Computed values

With r²SCAN, we obtain for Al<sub>6</sub>Cu<sub>6</sub>Ca (space group Immm) (remark: metallic, and in good metals electrons carry most of the heat) a bulk over shear modulus of 1.46, a longitudinal sound speed of 6.46 km/s, a transverse sound speed of 3.87 km/s, a mean sound speed of 4.28 km/s, a Debye temperature of 525 K and a minimum lattice thermal conductivity of 1.3 W/(m K).

With r2SCAN+U, we obtain for FeSrF<sub>6</sub> (space group P-1) a bulk over shear modulus of 2.03, a longitudinal sound speed of 3.42 km/s, a transverse sound speed of 1.86 km/s, a mean sound speed of 2.08 km/s, a Debye temperature of 266 K and a minimum lattice thermal conductivity of 0.73 W/(m K).

With r²SCAN, we obtain for AuSc<sub>6</sub>As<sub>2</sub>Se<sub>3</sub> (space group C2/m) (remark: metallic, and in good metals electrons carry most of the heat) a bulk over shear modulus of 1.97, a longitudinal sound speed of 5.03 km/s, a transverse sound speed of 2.77 km/s, a mean sound speed of 3.09 km/s, a Debye temperature of 334 K and a minimum lattice thermal conductivity of 0.78 W/(m K).

Calculations on NbMn<sub>3</sub>O<sub>8</sub> (space group Cc) with r2SCAN+U yield a bulk over shear modulus of 2.03, a longitudinal sound speed of 6.66 km/s, a transverse sound speed of 3.63 km/s, a mean sound speed of 4.05 km/s, a Debye temperature of 540 K and a minimum lattice thermal conductivity of 1.6 W/(m K).

With r²SCAN, we obtain for GaRuCoHf (space group F-43m) a bulk over shear modulus of 1.96, a longitudinal sound speed of 5.41 km/s, a transverse sound speed of 2.98 km/s, a mean sound speed of 3.32 km/s, a Debye temperature of 408 K and a minimum lattice thermal conductivity of 1.1 W/(m K).

With r2SCAN+U, we obtain for FeCaTeO<sub>6</sub> (space group P312) a bulk over shear modulus of 2.08, a longitudinal sound speed of 6.12 km/s, a transverse sound speed of 3.31 km/s, a mean sound speed of 3.70 km/s, a Debye temperature of 472 K and a minimum lattice thermal conductivity of 1.3 W/(m K).

Calculations on Cr<sub>2</sub>ZnO<sub>7</sub> (space group P2<sub>1</sub>) with r²SCAN yield a bulk over shear modulus of 1.45, a longitudinal sound speed of 3.13 km/s, a transverse sound speed of 1.88 km/s, a mean sound speed of 2.08 km/s, a Debye temperature of 245 K and a minimum lattice thermal conductivity of 0.60 W/(m K).

With r²SCAN, we obtain for Ru<sub>3</sub>Ta<sub>2</sub>Mg (space group P4/mmm) (remark: metallic, and in good metals electrons carry most of the heat) a bulk over shear modulus of 1.70, a longitudinal sound speed of 5.29 km/s, a transverse sound speed of 3.04 km/s, a mean sound speed of 3.37 km/s, a Debye temperature of 402 K and a minimum lattice thermal conductivity of 1.0 W/(m K).